According to hybrid DFT (HSE06), HgScAu2Si2 [P-6m2] has a unit cell volume of 110.0 Å³ and a number of formula units Z of 1.

At the DFT (r2SCAN) level, SrPb2 [P-3m1] shows a unit cell volume of 105.2 Å³ and a number of atoms in the cell of 3.

According to DFT (r2SCAN), Mo2RhAl9 [P312] has a unit cell volume (Z = 1) of 178.8 Å³.

At the rVV10 level, NbW [Pm-3m] shows a unit cell volume (Z = 1) of 34.76 Å³.